DFT results

* Zr$_{2}$SiO$_{3}$ (P$\bar{6}$m2, #187): MACE-MPA-0 (machine-learned potential) (remark: doubtful: it relaxed to a cell whose proportions differ from the given one's by over 8%) volume of the unit cell 94.62 Å³, number of atoms in the cell 6, volume per atom 15.77 Å³
* CdTiB$_{2}$O$_{6}$ (P6$_{3}$/m, #176): r2SCAN volume of the conventional unit cell (Z = 2) 205.2 Å³
* InCu$_{5}$ (P$\bar{6}$m2, #187): r2SCAN cell volume V 81.33 Å³, number of formula units Z 1
* Ba2FeUO6 (Fm-3m): r2SCAN volume of the unit cell (Z = 4) 586.4 Å³, volume per atom 14.66 Å³
* Au$_{3}$Ta (I4/mmm, #139): N12 cell volume V 136.8 Å³, number of atoms in the cell 8
* Bi$_{2}$CuKO$_{2}$Se$_{2}$ (P$\bar{4}$m2, #115): r2SCAN unit cell volume 161.4 Å³, number of formula units Z 1, volume per atom 20.18 Å³
* GaMgScLa (F$\bar{4}$3m, #216): r2SCAN unit-cell volume 390.1 Å³, number of atoms in the cell 16, volume per atom 24.38 Å³
* In$_{2}$Ag (P6$_{3}$/mmc, #194): r2SCAN cell volume V (6 atoms) 135.2 Å³
* TiCuNiAl (P4mm): WC volume of the conventional unit cell (Z = 1) 51.60 Å³
* Ba$_{4}$N$_{2}$BrI (R$\bar{3}$m, #166): PBEsol volume of the conventional unit cell (hexagonal axes) 703.9 Å³, number of formula units Z 3
* Mn$_{4}$Fe (I4/m, #87): SevenNet-0 (machine-learned potential) (remark: not the ground state) conventional cell volume 107.4 Å³, number of formula units Z 2
* Co$_{4}$Fe$_{3}$Si (I4$_{1}$/amd, #141): r2SCAN unit-cell volume (32 atoms) 358.6 Å³